Computed values

ordered In0.25Ga0.75N (space group P3m1, trigonal), In monovacancy, at the chemical potentials of the host's decomposition phases
functional: r2SCAN with HSE06 band edges
remark: further charges may be stable
formation energy with Fermi level at valence band top (charge +3): 2.44 eV
formation energy with Fermi level at valence band top (charge +2): 2.06 eV
formation energy with Fermi level at valence band top (charge +1): 2.54 eV
formation energy with Fermi level at valence band top (charge 0): 3.98 eV
formation energy with Fermi level at valence band top (charge -1): 6.15 eV
formation energy with Fermi level at valence band top (charge -2): 8.05 eV

beta-B2O3 (space group Cmc2_1, orthorhombic), B monovacancy, under the most favorable growth conditions for the defect
functional: r2SCAN with HSE06 band edges
formation energy with Fermi level at valence band top (charge -3): 15.63 eV